Q: What does r2SCAN give for Ta3W2N5 in Amm2, no. 38?
A: The unit-cell volume is 210.4 Å³ and the number of formula units Z is 2.

Q: What does PET-OMat-S (machine-learned potential) give for Ti3Cr3C4 in P3m1, no. 156?
A: The conventional cell volume is 110.1 Å³ and the number of atoms in the cell is 10.

Task: estimate the WC result for LiLaSe2 in P-3m1, no. 164.
Answer: unit cell volume (Z = 1) 102.8 Å³

Task: estimate the r2SCAN result for MgCu2In2S5 in Cc, no. 9.
Answer: volume of the conventional unit cell 859.6 Å³, number of formula units Z 4 and volume per atom 21.49 Å³

Q: What does PBE give for La2Rh5B4 in Fmmm, no. 69?
A: The volume of the unit cell is 633.6 Å³, the number of formula units Z is 4 and the volume per atom is 14.40 Å³.

Q: What does r²SCAN+rVV10 give for TlIn3P4 in I-42m, no. 121?
A: The volume of the unit cell (Z = 2) is 414.2 Å³ and the volume per atom is 25.89 Å³.

Q: What does MACE-MPA-0 (machine-learned potential) give for Ba4La4Sb3As in Amm2, no. 38?
A: The unit cell volume is 888.7 Å³, the number of formula units Z is 2 and the volume per atom is 37.03 Å³.

Task: estimate the SevenNet-l3i5 (machine-learned potential) result for CdHg4Se3Te2 in Cm, no. 8.
Answer: unit cell volume 661.8 Å³, number of formula units Z 2 and volume per atom 33.09 Å³

Q: What does PBEsol give for NiCuSn2 in P-3m1, no. 164?
A: The cell volume V is 69.72 Å³, the number of formula units Z is 1 and the volume per atom is 17.43 Å³.

Q: What does SevenNet-0 (machine-learned potential) give for ZrVGe4 in F222, no. 22?
A: The cell volume is 397.7 Å³, the number of formula units Z is 4 and the volume per atom is 16.57 Å³.

Q: What does r2SCAN give for CuTlTe2 in P-4m2, no. 115?
A: The cell volume V is 126.1 Å³, the number of atoms in the cell is 4 and the volume per atom is 31.53 Å³.

Q: What does LDA give for MgSnO2 in P4mm, no. 99?
A: The conventional cell volume (4 atoms) is 66.54 Å³ and the volume per atom is 16.64 Å³.

Task: estimate the HSE06+D3 result for jadarite NaLiHSiB3O8.
Answer: volume of the unit cell (Z = 4) 579.6 Å³ and volume per atom 9.660 Å³

Task: estimate the BEEF-vdW result for Ca3AgSn2 in P4/mmm.
Answer: volume of the conventional unit cell 170.4 Å³ and number of atoms in the cell 6

Q: What does PBEsol give for ThIrIn in P-62m?
A: The cell volume V is 198.6 Å³, the number of formula units Z is 3 and the volume per atom is 22.07 Å³.

Q: What does PET-OMat-S (machine-learned potential) give for Mn3FePd4 in P2/m, no. 10?
A: The cell volume V is 118.0 Å³ and the number of atoms in the cell is 8.